Calculated properties

Ba4Se3Cl (space group I4/mmm); r2SCAN+rVV10; colour CIELAB (L*): 34; colour CIELAB (a*): -3; colour CIELAB (b*): -13; colour CIELAB (C*): 14
ScCo4Ru (space group F-43m); r²SCAN; colour CIELAB (L*): 82; colour CIELAB (a*): 3; colour CIELAB (b*): 1; colour CIELAB (C*): 3
Ba6Gd2W3O18 (space group R-3m); r²SCAN; calculated band gap: 3.04 eV
Al2SiS (space group I-42d); MS2; energy of formation: -0.47 eV/atom
sinnerite (Cu6As4S9), sulfur self-interstitial, at the defect's most favorable μ limit; r2SCAN with HSE06 band edges (remark: further charges may be stable); formation energy with Fermi level at valence band top (charge 0): 1.72 eV; formation energy with Fermi level at valence band top (charge -2): 3.25 eV
LaAg3SnO5 (space group P2); r2SCAN+rVV10; density: 7.17 g/cm³; energy above competing phases: 106 meV/atom; cohesive energy: 4.70 eV/atom; states at Fermi level: 0.03 per eV per atom
Ba2VN3 (space group Cmce), potassium atom occupying a barium lattice site, at (0, 0.06, 0.15), Wyckoff 8f, defect E_form minimized over allowed chemical potentials; r2SCAN with HSE06 band edges (remark: further charges may be stable); formation energy with Fermi level at valence band top (charge +1): 2.16 eV; formation energy with Fermi level at valence band top (charge 0): 1.24 eV; formation energy with Fermi level at valence band top (charge -1): 1.48 eV
BaMnAlIn2 (space group P4/mmm); r2SCAN-L; volume: 25.1 Å³/atom
Rb3GaO3 (space group C2/m), for T = 300 K; r²SCAN; median free path (heat carriers): 6.4 nm; median speed (heat carriers): 2.0 km/s; median lifetime (heat carriers): 3.2 ps
Sc6Si2SeS3 (space group C2/m); r²SCAN; reflectance (450 nm): 35 %; reflectance (550 nm): 40 %; reflectance (633 nm): 41 %; reflectance (650 nm): 41 %
ordered BaPt3Sb0.5P0.5 (space group C2/m); r²SCAN; states at the Fermi level: 0.37 per eV per atom
Sc5ZrIr6 (space group Immm); r²SCAN (remark: elastically unstable); elastic constant (C44): 81.9 GPa; elastic constant (C55): -52.1 GPa; elastic constant (C66): 81.6 GPa